Computed values

Crystal; Space group; System; Functional; E_opt (lowest bright exciton, band gap from HSE06) [eV]
magnesium bromide (MgBr2); No. 164; gap: HSE06; the Bethe-Salpeter equation (on r2SCAN's bands, from HSE06's gap); 5.18
sodium gold sulfide (Na3AuS2); No. 167; gap: HSE06; the Bethe-Salpeter equation (on r2SCAN's bands, from HSE06's gap); 3.32
cesium lithium yttrium bromide (Cs2LiYBr6); No. 225; gap: HSE06; the Bethe-Salpeter equation (on r2SCAN's bands, from HSE06's gap); 4.39
lithium gallium oxide (Li5GaO4); No. 59; gap: HSE06; the Bethe-Salpeter equation (on r2SCAN's bands, from HSE06's gap); 4.96